| Formula | Symmetry | Functional | r²SCAN fraction of the positive part of CTE(300 K) compensated by modes with γ_i < 0 [%] |
|---|---|---|---|
| YMgO | Cmce | r2SCAN meta-GGA | 0.00 |